With DFT (r2SCAN), we obtain for Pd4Sr3Ge4 [I-43m, no. 217] an interband ε2 (0.5 eV) of 55, an interband ε2 (0.75 eV) of 26, an interband ε2 (1 eV) of 19, an interband ε2 (1.25 eV) of 27, an interband ε2 (1.5 eV) of 20 and an interband ε2 (2 eV) of 16.